{"compound": "Co12LiMgP8", "space_group": "P-6m2", "method": "PET-OMat-S (machine-learned potential)", "volume of the conventional unit cell (Z = 1) [Å³]": 248.2}
{"compound": "O8SiSn3", "space_group": "R-3", "method": "PET-OMat-S (machine-learned potential)", "volume of the conventional unit cell (hexagonal axes) [Å³]": 375.9, "number of atoms in the cell": 36}
{"compound": "Ba2O6SnZr", "space_group": "Fm-3m", "method": "rigid-ion Morse (force field)", "volume of the conventional unit cell [Å³]": 575.8, "number of atoms in the cell": 40}
{"compound": "AgMg4Sc", "space_group": "P4/mmm", "method": "MACE-MPA-0 (machine-learned potential)", "volume of the conventional unit cell [Å³]": 129.7, "number of atoms in the cell": 6}
{"compound": "SSe2TeZn4", "space_group": "Ama2", "method": "Stillinger-Weber (force field)", "volume of the conventional unit cell [Å³]": 753.4, "number of formula units Z": 4}
{"compound": "GeTiO3", "space_group": "Pm-3m", "method": "MACE-MPA-0 (machine-learned potential)", "volume of the conventional unit cell (5 atoms) [Å³]": 58.85}
{"compound": "Cu2RhTi", "space_group": "I4/mmm", "method": "r2SCAN+rVV10", "volume of the conventional unit cell [Å³]": 102.7, "number of formula units Z": 2}
{"compound": "Al2CoO4 spinel", "method": "r2SCANh", "volume of the conventional unit cell (56 atoms) [Å³]": 527.0, "volume per atom [Å³]": 9.410}
{"compound": "O3Sc2", "space_group": "R3m", "method": "PBEsol", "volume of the conventional unit cell (hexagonal axes) [Å³]": 180.4, "number of formula units Z": 3}
{"compound": "At4MgSn", "space_group": "C2/m", "method": "rVV10", "volume of the conventional unit cell (Z = 2) [Å³]": 494.3}
{"compound": "Br3H4N", "space_group": "Pnma", "method": "r2SCAN+D4", "volume of the conventional unit cell (32 atoms) [Å³]": 543.4, "volume per atom [Å³]": 16.98}
{"compound": "beta-AuTi3", "space_group": "Pm-3n", "method": "PBEsol", "volume of the conventional unit cell [Å³]": 128.1, "number of formula units Z": 2}
{"compound": "Ge2Pb2S2SeTe3", "space_group": "Cm", "method": "PET-MAD-S 1.6 (machine-learned potential)", "volume of the conventional unit cell [Å³]": 585.9, "number of formula units Z": 2}
{"compound": "As2Pt3Zn3", "space_group": "Pmm2", "method": "PBEsol", "volume of the conventional unit cell (8 atoms) [Å³]": 122.7}
{"compound": "Ga4Pt2Sc3", "space_group": "C2/m", "method": "r2SCAN", "volume of the conventional unit cell (18 atoms) [Å³]": 310.0, "volume per atom [Å³]": 17.22}
{"compound": "NbSi8W3", "space_group": "Immm", "method": "PET-OMat-S (machine-learned potential)", "volume of the conventional unit cell (24 atoms) [Å³]": 334.9, "volume per atom [Å³]": 13.95}